Calculated properties

BaAu2GaSn (#119); DFT (r2SCAN); V_zz(Ba) 6.85 ×10²¹ V/m²; EFG asymmetry (Ba) 0.00; modulus of the barium nuclear quadrupole coupling e²Qq/h 39.1 MHz; highest nuclear quadrupole resonance frequency of barium 19.6 MHz; V_zz(Ga) -3.29 ×10²¹ V/m²; EFG asymmetry (Ga) 0.00
Ni2PdO4 (#65); r2SCAN+U; V_zz(Ni) 1.24 ×10²¹ V/m²; EFG asymmetry (Ni) 0.31; modulus of the nickel nuclear quadrupole coupling e²Qq/h 4.84 MHz; highest nuclear quadrupole resonance frequency of nickel 2.46 MHz
Be3AlH9 (Cc); DFT (r2SCAN); V_zz(Al) -0.26 ×10²¹ V/m²; EFG asymmetry (Al) 0.63; modulus of the aluminum nuclear quadrupole coupling e²Qq/h 0.932 MHz; highest nuclear quadrupole resonance frequency of aluminum 0.262 MHz
Tl4Ag6S5 (#157); r2SCAN+rVV10; V_zz(Ag) -19.9 ×10²¹ V/m²; EFG asymmetry (Ag) 0.29
Y3Ni2RhIn3 (#189); DFT (r2SCAN); V_zz(Y) 0.21 ×10²¹ V/m²; EFG asymmetry (Y) 0.92; V_zz(Ni) 6.35 ×10²¹ V/m²; EFG asymmetry (Ni) 0.00; modulus of the nickel nuclear quadrupole coupling e²Qq/h 24.9 MHz; highest nuclear quadrupole resonance frequency of nickel 12.4 MHz
LaY2Co (#63); DFT (r2SCAN); V_zz(La) -8.90 ×10²¹ V/m²; EFG asymmetry (La) 0.80; modulus of the lanthanum nuclear quadrupole coupling e²Qq/h 44.3 MHz; highest nuclear quadrupole resonance frequency of lanthanum 8.84 MHz; V_zz(Y) -2.27 ×10²¹ V/m²; EFG asymmetry (Y) 0.84
Ag2HgSiSeS3 (Cm); DFT (r2SCAN); V_zz(Ag) -6.03 ×10²¹ V/m²; EFG asymmetry (Ag) 0.86; V_zz(Si) 0.83 ×10²¹ V/m²; V_zz(Se) -25.5 ×10²¹ V/m²; EFG asymmetry (Se) 0.72
NaAgSnI4 (#74); r2SCAN+rVV10; V_zz(Na) 0.29 ×10²¹ V/m²; EFG asymmetry (Na) 0.39; modulus of the sodium nuclear quadrupole coupling e²Qq/h 0.721 MHz; highest nuclear quadrupole resonance frequency of sodium 0.369 MHz; V_zz(Ag) -2.67 ×10²¹ V/m²; EFG asymmetry (Ag) 0.73
CoCrRuO6 (#102); r2SCAN+U; V_zz(Co) -3.09 ×10²¹ V/m²; EFG asymmetry (Co) 0.05; modulus of the cobalt nuclear quadrupole coupling e²Qq/h 31.4 MHz; highest nuclear quadrupole resonance frequency of cobalt 6.73 MHz; V_zz(Cr) -4.84 ×10²¹ V/m²; EFG asymmetry (Cr) 0.76
Zr2InC MAX phase; DFT (r2SCAN); V_zz(Zr) 4.67 ×10²¹ V/m²; EFG asymmetry (Zr) 0.00; modulus of the zirconium nuclear quadrupole coupling e²Qq/h 19.9 MHz; highest nuclear quadrupole resonance frequency of zirconium 5.96 MHz; V_zz(In) -27.1 ×10²¹ V/m²; EFG asymmetry (In) 0.00
AcNiSi3 (#107); DFT (r2SCAN); V_zz(Ac) 7.75 ×10²¹ V/m²; EFG asymmetry (Ac) 0.00; V_zz(Ni) -0.80 ×10²¹ V/m²; EFG asymmetry (Ni) 0.00; modulus of the nickel nuclear quadrupole coupling e²Qq/h 3.12 MHz; highest nuclear quadrupole resonance frequency of nickel 1.56 MHz
CuC2S2O6F6 (copper(II) trifluoromethanesulfonate) (#2); r2SCAN+rVV10; V_zz(S) 1.76 ×10²¹ V/m²; EFG asymmetry (S) 0.65; modulus of the sulfur nuclear quadrupole coupling e²Qq/h 2.95 MHz; highest nuclear quadrupole resonance frequency of sulfur 1.58 MHz
AgTi2(AsO4)3 (#167); DFT (r2SCAN); V_zz(As) 2.60 ×10²¹ V/m²; EFG asymmetry (As) 0.47; modulus of the arsenic nuclear quadrupole coupling e²Qq/h 19.6 MHz; highest nuclear quadrupole resonance frequency of arsenic 10.1 MHz
Tl2PbMo2O8 (#166); DFT (r2SCAN); V_zz(Tl) -13.0 ×10²¹ V/m²; EFG asymmetry (Tl) 0.00; V_zz(Pb) -18.2 ×10²¹ V/m²; EFG asymmetry (Pb) 0.00; V_zz(Mo) 3.83 ×10²¹ V/m²; EFG asymmetry (Mo) 0.00
Ca3Cd3CoO8 (#166); r2SCAN+U; V_zz(Ca) 3.85 ×10²¹ V/m²; EFG asymmetry (Ca) 0.57; modulus of the calcium nuclear quadrupole coupling e²Qq/h 3.80 MHz; highest nuclear quadrupole resonance frequency of calcium 0.787 MHz; V_zz(Cd) 8.88 ×10²¹ V/m²; EFG asymmetry (Cd) 0.51
CsCuZrSeS2 (#63); r2SCAN+rVV10; V_zz(Se) 2.32 ×10²¹ V/m²; EFG asymmetry (Se) 0.58; V_zz(S) 3.25 ×10²¹ V/m²; EFG asymmetry (S) 0.47; modulus of the sulfur nuclear quadrupole coupling e²Qq/h 5.45 MHz; highest nuclear quadrupole resonance frequency of sulfur 2.83 MHz